Calculated properties

formula & symmetry & theory & remark & result \\
\hline
rhombohedral BaTh3Ag2Ge4 & R-3m & r²SCAN & - & unit-cell volume (hexagonal axes, 30 atoms) 803.4 Å³ \\
trigonal HfNbPtS6 & P3m1 & rev-vdW-DF2 & - & unit-cell volume (9 atoms) 179.8 Å³; volume per atom 19.98 Å³ \\
tetragonal InO & I4/mmm & GGA-PBEsol & - & unit-cell volume 145.4 Å³; number of formula units Z 4 \\
rhombohedral Cd7S5Se2 & R3m & Stillinger-Weber (force field) & - & unit-cell volume (hexagonal axes) 1076 Å³; number of atoms in the cell 42 \\
tetragonal Ir4Ga8B & I41/acd & r²SCAN & - & unit-cell volume (104 atoms) 1535 Å³ \\
hexagonal U20Si16C3 & P6/mmm & r²SCAN & - & unit-cell volume 780.8 Å³; number of atoms in the cell 39 \\
monoclinic Cu4Zn2Ga3 & C2/m & r²SCAN & - & unit-cell volume 257.0 Å³; number of formula units Z 2; volume per atom 14.28 Å³ \\
NbNi6Ge6 & P6/mmm & MACE-MPA-0 (machine-learned potential) & - & unit-cell volume 175.0 Å³; number of formula units Z 1; volume per atom 13.46 Å³ \\
trigonal InBP2 & P3m1 & r²SCAN & - & unit-cell volume (4 atoms) 72.54 Å³ \\
cubic LiCdAuSn & F-43m & DFT-LDA & - & unit-cell volume 287.8 Å³; number of formula units Z 4; volume per atom 17.99 Å³ \\
tetragonal Pb2TiSnO6 & I4mm & GGA-PBEsol & - & unit-cell volume 258.7 Å³; number of formula units Z 2; volume per atom 12.94 Å³ \\
tetragonal Rb2ZnO2 & I4/mmm & PBEsol+D3(BJ) & - & unit-cell volume (10 atoms) 209.2 Å³ \\
tetragonal CrRuO5 & P-421m & r²SCAN+rVV10 & - & unit-cell volume 613.8 Å³; number of formula units Z 8 \\
trigonal CaY3O2N2 & P3m1 & r²SCAN & - & unit-cell volume 144.4 Å³; number of atoms in the cell 8 \\
hexagonal In2TeSe & P-6m2 & HSEsol & - & unit-cell volume 257.8 Å³; number of atoms in the cell 8 \\
monoclinic TiAu6Sn & C2/m & MACE-MPA-0 (machine-learned potential) & doubtful: it relaxed to a cell whose proportions differ from the given one's by over 8% & unit-cell volume (Z = 2) 298.9 Å³ \\
orthorhombic Re3B & Cmcm & GGA-PBEsol & - & unit-cell volume (Z = 4) 195.9 Å³ \\
Ti2S2SeTe & P3m1 & rVV10 & - & unit-cell volume 135.4 Å³; number of formula units Z 1 \\
Sc3Mn3Ge2Si & P-62m & GGA-PBE & - & unit-cell volume 145.1 Å³; number of atoms in the cell 9 \\
tetragonal Hf5TiSn2 & I4/mmm & GGA-PBEsol & - & unit-cell volume 326.2 Å³; number of atoms in the cell 16 \\
monoclinic Zr2CoPtSi2 & C2/m & PET-OMat-S (machine-learned potential) & - & unit-cell volume (Z = 2) 188.9 Å³ \\
In3As2Sb & P3m1 & GGA-PBEsol & - & unit-cell volume (Z = 1) 182.1 Å³ \\
orthorhombic Mg2AsN3 & Cmc21 & r²SCAN+rVV10 & - & unit-cell volume (24 atoms) 285.6 Å³ \\
wurtzite MgO & - & GGA-PBEsol & - & unit-cell volume (Z = 2) 47.41 Å³ \\